zinc-blende CdSe in F-43m by Stillinger-Weber (force field) → cell volume 221.4 Å³, number of formula units Z 4
KRbCdSnCl6 in R3 by r2SCAN → unit cell volume (hexagonal axes) 899.5 Å³, number of formula units Z 3
Hg8S5Se3 in P3m1 by PET-OMAD-S (machine-learned potential) → unit cell volume 425.6 Å³, number of formula units Z 1, volume per atom 26.60 Å³
Cs2RbKCd4P4 in C2/m by HSE06 → cell volume V 748.6 Å³, number of formula units Z 2
Nd2Zr2O5S2 in I4/mmm by r2SCAN → conventional cell volume 385.0 Å³, number of atoms in the cell 22
AgAu3Ga4O8 (silver gold gallium oxide) in R-3m by MACE-MPA-0 (machine-learned potential) → unit cell volume (hexagonal axes) 607.1 Å³, number of formula units Z 3
CeThO4 (cerium thorium oxide) in P-3m1 by r2SCAN → conventional cell volume (Z = 5) 421.8 Å³, volume per atom 14.06 Å³
MoSi2-type Hf2Cu by r2SCAN0 → conventional cell volume (Z = 2) 112.9 Å³, volume per atom 18.81 Å³
disodium metasilicate (Na2SiO3) in Cmc21 by PBEsol → cell volume 309.1 Å³, number of atoms in the cell 24
VWB4 (vanadium tungsten boride) in Pmmm by HSE06 → unit cell volume 49.07 Å³, number of atoms in the cell 6, volume per atom 8.178 Å³
intermetallic Zr2IrGa3 in R-3m by PET-OMat-S (machine-learned potential) → unit cell volume (hexagonal axes, 18 atoms) 308.3 Å³
K2NiF4-type Ba2ZrS4 by r2SCAN → volume of the unit cell (Z = 2) 392.7 Å³
LiAg3TiSe3S in R3m by PBEsol+U → volume of the conventional unit cell (hexagonal axes, 27 atoms) 650.6 Å³
intermetallic RuSn8 in P-62m by HISS → unit cell volume (9 atoms) 224.9 Å³
MgTaVIr3Sb3 in Cm by r2SCAN → unit cell volume 350.1 Å³, number of atoms in the cell 18
Hg2SSe in P-4m2 by LDA → cell volume 105.7 Å³, number of atoms in the cell 4
LaAlF6 (lanthanum aluminum fluoride) in R-3m by HSEsol → cell volume V (hexagonal axes, 24 atoms) 269.3 Å³
intermetallic LaAg2Sn2 in I4/mmm by SOGGA11 → unit-cell volume 259.2 Å³, number of formula units Z 2
ScZr2C2N in P-3m1 by r2SCAN → conventional cell volume 76.14 Å³, number of atoms in the cell 6, volume per atom 12.69 Å³
Ta2O2N in P1 by r2SCAN → unit cell volume 517.0 Å³, number of atoms in the cell 45, volume per atom 11.49 Å³
V5Ni in Cmmm by r2SCAN → unit-cell volume 152.5 Å³, number of atoms in the cell 12
intermetallic Ca2ZnGa7 in C2 by r2SCAN → volume of the conventional unit cell 388.8 Å³, number of formula units Z 2
Li2MgIn in Fm-3m by r2SCAN → unit cell volume 292.9 Å³, number of formula units Z 4, volume per atom 18.31 Å³
intermetallic Sr3Ga3Al in C2/m by r2SCAN → unit-cell volume 782.9 Å³, number of atoms in the cell 28